Simulation summary

When CoCu in Cmmm is calculated with DFT (LDA) (remark: another spin order may be lower), the net moment is 1.65 μB per formula unit. We ran DFT-r2SCAN on Nb4Mn3Fe in Im-3m (remark: the magnetic order is undecided) and found that its magnetic moment is 0.97 μB per formula unit. We ran DFT-r2SCAN on LiYTe2 in P-3m1 and found that its magnetic moment is 0.00 μB/formula unit. We ran HSE06+D3 on Pb2TeSe in R-3m and found that its magnetic moment is 0.00 μB per formula unit. We ran DFT-r2SCAN on Al2WO6 in P42/mnm and found that its total spin moment is 0.00 μB per formula unit. We ran PBEsol+SOC on RbVBr3 in P63/mmc (remark: not the ground state) and found that its total magnetic moment is 3.0 μB/formula unit. When BaPb3I8 in R-3m is calculated with r2SCAN+rVV10, the total spin moment per formula unit is 0.00 μB. When La2ScRh3 in Immm is calculated with DFT-r2SCAN, the net moment is 0.00 μB per formula unit.